Computed values

With r2SCAN+rVV10, we obtain for the cerium silver iodide CeAg2I8 (C2/m, No. 12) an energy per unit area required to peel a layer from the bulk of 10.9 meV/Å^2, an E_exfoliation of 79 meV per atom and an ionization potential of the 2D sheet of 6.41 eV.
Calculations on the manganese bromide MnBr2 (R-3m, No. 166) with r2SCAN+U+rVV10 yield an energy per unit area required to peel a layer from the bulk of 12.6 meV/Å^2, an E_exfoliation of 54 meV per atom, an ionization potential of the 2D sheet of 6.85 eV and a single-layer electron affinity of 3.33 eV.
With r2SCAN+D4, we obtain for HfNb9C2P7SBr (R3m) an energy per unit area required to peel a layer from the bulk of 29.9 meV/Å^2 and an exfoliation energy per unit area without the van der Waals term of 15.6 meV/Å^2.
With r2SCAN+rVV10, we obtain for H2LiO2P (C2/m, No. 12) an energy per unit area required to peel a layer from the bulk of 10.3 meV/Å^2, an E_exfoliation of 21 meV per atom, an ionization potential of the 2D sheet of 6.60 eV, a single-layer electron affinity of 0.49 eV and a vertical distance between the top and bottom atoms of a layer of 5.18 Å.